Simulation summary

We ran GGA-PBE on SnGe4 [C2/m] and found that its volume of the unit cell is 524.6 Å³ and its number of atoms in the cell is 20. We ran MACE-MPA-0 (machine-learned potential) on Hf2Ti3N5 [R-3m] and found that its volume of the conventional unit cell (hexagonal axes, 30 atoms) is 313.5 Å³. We ran LDA on LaInAl2O6 [R32] and found that its cell volume V (hexagonal axes) is 306.3 Å³ and its number of atoms in the cell is 30. When Cs2RbMgI5 [Immm] is calculated with r2SCAN+rVV10, the volume of the conventional unit cell (18 atoms) is 851.6 Å³ and the volume per atom is 47.31 Å³. We ran MACE-MPA-0 (machine-learned potential) on SrVCoP2 [I-4m2] and found that its unit cell volume is 179.8 Å³ and its number of atoms in the cell is 10. We ran rMS-RPBEl on Ga3SbTe2 [P-3m1] and found that its unit-cell volume is 147.6 Å³, its number of atoms in the cell is 6 and its volume per atom is 24.61 Å³. We ran GGA-PBEsol on SnHgS2 [P-4m2] and found that its cell volume (4 atoms) is 116.5 Å³. When TaRuAs [F-43m] is calculated with GGA-PBEsol, the conventional cell volume (12 atoms) is 206.5 Å³. When Li2CdSnS3Se [Cm] is calculated with GGA-PBEsol, the unit-cell volume (16 atoms) is 367.5 Å³. When TaSbCl [P3m1] is calculated with rev-vdW-DF2, the unit cell volume (3 atoms) is 67.57 Å³. We ran GGA-PBE on IrSi [P213] and found that its unit cell volume is 108.5 Å³ and its number of atoms in the cell is 8. When ZnPbAsSb [Cc] is calculated with GGA-PBEsol, the unit cell volume is 467.1 Å³, the number of atoms in the cell is 16 and the volume per atom is 29.19 Å³. When La3Mg [P4/mmm] is calculated with r²SCAN, the cell volume (Z = 1) is 137.3 Å³ and the volume per atom is 34.32 Å³. We ran MACE-MPA-0 (machine-learned potential) on B2 OsSi and found that its volume of the conventional unit cell is 25.69 Å³, its number of formula units Z is 1 and its volume per atom is 12.85 Å³. When fcc Fe is calculated with AM05, the unit-cell volume is 45.08 Å³ and the number of atoms in the cell is 4. We ran MS2 on V4O7 [P-1] and found that its cell volume V (Z = 2) is 222.2 Å³. When LiPb2ReO6 [Fm-3m] is calculated with GGA-PBEsol, the conventional cell volume (40 atoms) is 489.4 Å³. When Li3(CN2)(N3) [P-1] is calculated with r²SCAN, the unit cell volume is 98.19 Å³ and the number of atoms in the cell is 9. When SrAl2NbO6 [I-42m] is calculated with GGA-PBEsol, the cell volume V (Z = 2) is 200.2 Å³. When SrMgO4 [C2] is calculated with GGA-PBEsol, the cell volume V is 145.2 Å³ and the number of formula units Z is 2. When Cd2MgSe3 [Imm2] is calculated with PET-OMat-S (machine-learned potential), the unit cell volume is 346.2 Å³ and the number of formula units Z is 2. We ran SevenNet-0 (machine-learned potential) on Zn2CdAl2Se6 [P1] and found that its unit cell volume is 285.2 Å³, its number of formula units Z is 1 and its volume per atom is 25.93 Å³. When Sn4Te5Se3 [P3m1] is calculated with BEEF-vdW, the cell volume is 365.3 Å³, the number of formula units Z is 1 and the volume per atom is 30.44 Å³. When AlB3N3P [R3m] is calculated with r²SCAN, the volume of the unit cell (hexagonal axes) is 205.0 Å³, the number of formula units Z is 3 and the volume per atom is 8.543 Å³. We ran GGA-PBEsol on HfTaTi3Ir [R3m] and found that its cell volume V (hexagonal axes) is 303.0 Å³ and its number of formula units Z is 3. We ran LDA on C24H12B2N4S4 [P-1] and found that its volume of the conventional unit cell (Z = 1) is 516.2 Å³. When 1T-PtSe2 is calculated with LDA, the cell volume is 59.32 Å³ and the number of formula units Z is 1. When Nb2MoO6 [P42/mnm] is calculated with r2SCAN+rVV10, the cell volume V (18 atoms) is 209.2 Å³ and the volume per atom is 11.62 Å³. We ran WC on ScPd6Ge2 [P-62m] and found that its cell volume V is 136.9 Å³, its number of formula units Z is 1 and its volume per atom is 15.21 Å³. When Mg3CuAl3Ge2 [P-62m] is calculated with GGA-PBEsol, the unit-cell volume is 155.2 Å³ and the number of atoms in the cell is 9. When AgCu [P4/nmm] is calculated with EAM (force field), the unit cell volume is 57.60 Å³, the number of atoms in the cell is 4 and the volume per atom is 14.40 Å³. When Al4Si3GeO14 [R-3m] is calculated with HSE, the unit cell volume (hexagonal axes) is 566.6 Å³ and the number of atoms in the cell is 66.